DFT results

With r2SCAN+rVV10, we obtain for La5Y3As8 (space group R-3m) a solar absorptance αs (opaque) of 64 %, a daylight transmission at 10 nm thickness of 44 %, a hyperbolic window width of 0.00 eV and an absorptive part ε2 of the interband dielectric function averaged from 800 to 2500 nm of 8.9. Calculations on ordered Cd0.5Zn0.5O (space group Pna2_1) (at 300 K) with r²SCAN yield a Λ_median of heat-carrying phonons of 47 nm, a v_median of heat-carrying phonons of 2.0 km/s and a median heat-carrier lifetime of 24 ps. With r2SCAN with HSE06 band edges, we obtain for S_i in hawleyite (cadmium(II) sulfide) an E(+/2+) - E_VBM of 0.21 eV, an E_CBM - E(+/2+) of 1.90 eV, an E(0/+) - E_VBM of 0.67 eV and an E_CBM - E(0/+) of 1.44 eV. Calculations on TiTa2C3(011) (space group Immm) (terminated by a half-occupied layer of Ti over C) with r²SCAN yield an outward shift δz of outer Ti atoms with respect to mid-slab of -0.18 Å. With r²SCAN, we obtain for NdRh3B2 (space group P6/mmm) (remark: metallic, and in good metals electrons carry most of the heat) a Pugh ratio (K/G) of 2.21, a longitudinal wave speed cL of 5.96 km/s, a vt of 3.17 km/s, a Debye sound velocity vD of 3.54 km/s, a Debye characteristic temperature of 443 K and a κL,min of 1.2 W/(m K). With GGA-PBEsol, we obtain for LiAg2PS4 (space group I-42m) a frequency of the lowest Γ-point optical mode (negative values denote imaginary frequencies) of 38.00 cm⁻¹, an average ε∞ of 6.420 and a direction-averaged n(0) of 2.534. Calculations on Ba2La2O5 (space group Pnma) with r²SCAN yield a √⟨u²⟩ per Cartesian component for Ba at 298 K of 0.108 Å, a √⟨u²⟩ per Cartesian component for La at 298 K of 0.092 Å and a √⟨u²⟩ per Cartesian component for O at 298 K of 0.125 Å. Calculations on the (100) surface of Mn5O8 (space group C2/m) with r2SCAN+U yield a specific surface energy of 0.9 J m⁻². Calculations on C2H7N7O3 (space group Fdd2) with r2SCAN+rVV10 yield a calculated band-gap energy of 3.8 eV. With r2SCAN+U+rVV10, we obtain for KYCrCl6 (space group C2/c) a calculated direct band gap of 1.63 eV. With HSE, we obtain for BeZn2Se2Te(11-20) (space group P3m1) (6.0 Å film) a specific surface energy of 0.4 J m⁻². With r²SCAN, we obtain for Tl2YbP4O12 (space group I-4) a principal EFG component Vzz at the Tl site of 8.47 ×10²¹ V/m², an electric field gradient asymmetry η at the thallium nucleus of 0.33, a principal EFG component Vzz at the P site of -8.18 ×10²¹ V/m² and an electric field gradient asymmetry η at the phosphorus nucleus of 0.56. With r²SCAN, we obtain for Tl2Mo9S11 (space group R-3) a centre of gravity of the occupied S 3p states with respect to the Fermi energy of -3.72 eV. With r²SCAN, we obtain for orthorhombic manganese germanium nitride a bulk modulus B0 of 167 GPa. With r²SCAN, we obtain for Hf4NiAs (space group I422) a bulk resistivity times mean free path along the axis where the product is largest of 17.1 ×10⁻¹⁶ Ω m². Calculations on Ba3PtGa2 (space group C2/c) with r²SCAN yield a principal EFG component Vzz at the Ga site of -8.12 ×10²¹ V/m², an electric field gradient asymmetry η at the gallium nucleus of 0.20, an abs(CQ) for Ga of 33.6 MHz and a maximum gallium nuclear quadrupole resonance (NQR) frequency of 16.9 MHz.